Computed values

Calculations on Sr₃Zn₃Ga in C2/m with DFT (r2SCAN) yield a shear modulus μ of 17.1 GPa, a Young's modulus of 43.5 GPa, a Poisson ratio of 0.27, a mass per unit volume of 4.50 g/cm³, an incompressibility K of 30.9 GPa and a universal anisotropy index A^U of 0.29. With DFT (r2SCAN), we obtain for Mg6GaBi in Amm2 a shear modulus μ of 14.0 GPa, a Young's modulus of 37.9 GPa, a Poisson ratio of 0.35, a mass per unit volume of 3.90 g/cm³, an incompressibility K of 43.1 GPa and a universal anisotropy index A^U of 0.55. Calculations on MnCo₅Ga₂ in I4/mmm with DFT (r2SCAN) yield a shear modulus μ of 97 GPa and a Young's modulus of 248 GPa. With DFT (r2SCAN), we obtain for Ir₂ZnAl in P4/mmm a shear modulus μ of 123 GPa, a Young's modulus of 316 GPa, a Poisson ratio of 0.28, a mass per unit volume of 14.7 g/cm³, an incompressibility K of 243 GPa and a universal anisotropy index A^U of 0.11. With DFT (r2SCAN), we obtain for Ba2ZnGa in P21/m a shear modulus μ of 12.8 GPa, a Young's modulus of 32.8 GPa, a Poisson ratio of 0.28, a mass per unit volume of 4.94 g/cm³, an incompressibility K of 24.5 GPa and a universal anisotropy index A^U of 1.3. Calculations on TaFeSi in Pnma with r²SCAN+rVV10 yield a shear modulus μ of 116 GPa and a Young's modulus of 293 GPa. With DFT (r2SCAN), we obtain for lithium zinc germanate in Pc a shear modulus μ of 45.3 GPa, a Young's modulus of 117 GPa, a Poisson ratio of 0.29, a mass per unit volume of 4.16 g/cm³, an incompressibility K of 90.4 GPa and a universal anisotropy index A^U of 0.08. Calculations on Tb₃Mn₂C₆ in P6₃/m with DFT (r2SCAN) yield a shear modulus μ of 66.0 GPa, a Young's modulus of 171 GPa, a Poisson ratio of 0.30, a mass per unit volume of 7.68 g/cm³, an incompressibility K of 142 GPa and a universal anisotropy index A^U of 0.58.